## CaPdAu₄ (Amm2)
PET-OMat-S (machine-learned potential) results
volume of the unit cell: 246.8 Å³
number of formula units Z: 2

## Y₄GeBiTe₂ (P2/m)
r2SCAN results
volume of the unit cell (8 atoms): 233.5 Å³

## CuIn₄P₄Se (R3m)
HSE06 results
volume of the unit cell (hexagonal axes): 739.0 Å³
number of formula units Z: 3

## GaMoF₆ (R3̄)
r2SCAN+U results
volume of the unit cell (hexagonal axes, 24 atoms): 305.5 Å³
volume per atom: 12.73 Å³

## In₃GaN₄ (Cm)
GFN1-xTB (tight binding) results
volume of the unit cell (16 atoms): 258.1 Å³

## BeSi₃H₆ (P1̄)
r2SCAN results
volume of the unit cell (20 atoms): 313.2 Å³

## K2MgCl4 (I4/mmm)
optB88-vdW results
volume of the unit cell (Z = 2): 375.2 Å³

## W₂Mo (P3̄m1)
PBEsol results
volume of the unit cell (Z = 1): 46.66 Å³

## La₄NAsSb₂ (P2/m)
HISS+SOC results
volume of the unit cell (8 atoms): 233.5 Å³

## Ga₂Y₃N₅ (R3m)
MACE-MPA-0 (machine-learned potential) results
volume of the unit cell (hexagonal axes, 30 atoms): 480.6 Å³

## LuPb₃ (Pmma)
r2SCAN results
volume of the unit cell (8 atoms): 232.2 Å³

## Sc₃TaO₇ (C222₁)
HSE06 results
volume of the unit cell (44 atoms): 511.6 Å³
volume per atom: 11.63 Å³

## SrCa₂YTe₄ (P2/m)
BEEF-vdW results
volume of the unit cell: 267.8 Å³
number of formula units Z: 1

## GaAl3N4 (R3m)
r2SCAN results
volume of the unit cell (hexagonal axes): 256.1 Å³
number of formula units Z: 3

## InSb₃Te₆ (P2₁/m)
r2SCAN+rVV10 results
volume of the unit cell (Z = 2): 682.6 Å³

## trirutile Cr₂TeO₆
r2SCAN results
volume of the unit cell (Z = 2): 187.2 Å³